formula, space group, functional, diffusion Monte Carlo cohesive energy [eV/atom]
Al5BO9, Cmc2_1, diffusion Monte Carlo on cohesion (with LDA's fixed nodes), 6.50
anti-K2NiF4-type Bi2Ca4O, -, diffusion Monte Carlo on cohesion (with LDA's fixed nodes), 3.85